{"compound": "orthorhombic RhSbTe2S", "space_group": "Pnma, #62", "method": "vdW-DF3-opt2", "unit cell volume [Å³]": 487.2, "number of atoms in the cell": 20}
{"compound": "monoclinic Pb7S2Se5", "space_group": "C2/m, #12", "method": "PBEsol", "unit-cell volume [Å³]": 770.1, "number of formula units Z": 2, "volume per atom [Å³]": 27.50}
{"compound": "tetragonal B3N2Sb", "space_group": "P-4m2, #115", "method": "PET-MAD-S 1.6 (machine-learned potential)", "volume of the unit cell (Z = 2) [Å³]": 116.0, "volume per atom [Å³]": 9.669}
{"compound": "SiC", "space_group": "Pnnm", "method": "r²SCAN", "conventional cell volume (Z = 12) [Å³]": 251.0}
{"compound": "monoclinic Ca3Ge2P4", "space_group": "P2_1/c, #14", "method": "r²SCAN", "volume of the unit cell (36 atoms) [Å³]": 816.1}
{"compound": "rhombohedral YTlB2O6", "space_group": "R-3, #148", "method": "MACE-MPA-0+D3(BJ) (machine-learned potential)", "unit cell volume (hexagonal axes, 30 atoms) [Å³]": 356.9}
{"compound": "rhombohedral ordered Na0.5Li0.5Ta0.5Nb0.5O3", "space_group": "R3, #146", "method": "PBEsol", "cell volume (hexagonal axes) [Å³]": 340.4, "number of atoms in the cell": 30}
{"compound": "BaSrW2O8", "space_group": "I-4", "method": "LDA", "unit cell volume [Å³]": 354.1, "number of atoms in the cell": 24}
{"compound": "orthorhombic Zr3Mn3Ir3SiGe2", "space_group": "Imm2, #44", "method": "r²SCAN", "unit cell volume (Z = 2) [Å³]": 352.1}
{"compound": "tetragonal Au3Se2", "space_group": "P-42_1m, #113", "method": "PET-MAD-S 1.6 (machine-learned potential)", "unit cell volume [Å³]": 226.7, "number of atoms in the cell": 10}
{"compound": "tetragonal WMo2Al", "space_group": "P4_2/mmc, #131", "method": "vdW-DF2", "unit cell volume [Å³]": 130.3, "number of atoms in the cell": 8, "volume per atom [Å³]": 16.28}
{"compound": "trigonal Y2ZrN3", "space_group": "P-3m1, #164", "method": "PBEsol", "unit cell volume (6 atoms) [Å³]": 79.76}